Simulation summary

WTe2 (space group Cmce), on the lattice of MnTe2 by LDA → calculated E_gap 0.0 eV [measured: WTe2 (1T', 6-layer polytype): band gap = 0.06 eV (quantum spin Hall monolayer on bilayer graphene/6H-SiC, ARPES)]
YMgRh2Ge2 (space group P-3m1) by r2SCAN → calculated E_gap 0.0 eV
TbAgPb (space group P6_3mc) by HSE06 (remark: 4f levels left out) → calculated E_gap 0.0 eV
zinc-blende CdS, -1.5% uniaxial strain along [111] by AM05 → calculated E_gap 1.0 eV [measured: unstrained CdS (sphalerite, F-43m): band gap = 2.4 eV]
La3PTe2 (space group C2/m) by HSE06 → calculated E_gap 0.0 eV
Cu2AlInBr8 (space group C2), 2 + 2 superlattice by DSH → calculated E_gap 5.1 eV
Ti2RuPdSb2 (space group I-42d) by HSE06 → calculated E_gap 1.1 eV
K2SnAs2Se6 (space group P-3) by HSE06 → calculated E_gap 1.3 eV
Ca4Au4Bi3As (space group Imm2) by r2SCAN+SOC → calculated E_gap 0.0 eV
AgCd2AlTe4 (space group I-42m) by HSE06 → calculated E_gap 1.8 eV
K6Au2IBr3 (space group C2) by HISS → calculated E_gap 3.8 eV
PdCuIn2 (space group P-6m2) by HISS → calculated E_gap 0.0 eV